First-principles data

| Compound | Symmetry | experimental value | Theory | Result |
|---|---|---|---|---|
| Cu2ZnGeSe4 | I-4 | Cu2ZnGeSe4 (tetragonal): density 5.54 g/cm³ (calculated from lattice parameters) | r²SCAN | calculated density 5.54 g/cm³; formation energy ΔEcp relative to the most competing phases 3 meV per atom; cohesive energy 3.35 eV per atom |
| Cl3Mn | C2/m, #12 | - | r²SCAN+U | calculated density 2.70 g/cm³; formation energy ΔEcp relative to the most competing phases -20 meV per atom |